Simulation summary

At the DFT (PBEsol) level, NbP<sub>2</sub>V (P-3m1) shows a resistivity times mean free path, ρλ (mean over directions) of 16.63 10⁻¹⁶ Ω m², a resistivity times mean free path, ρλ (in the basal plane) of 17.05 10⁻¹⁶ Ω m², a resistivity times mean free path, ρλ (along c) of 15.86 10⁻¹⁶ Ω m², a Poisson's ratio (Hill average) of 0.248, a longitudinal speed of sound in a polycrystal of 7.600 km/s and a transverse speed of sound in a polycrystal of 4.401 km/s.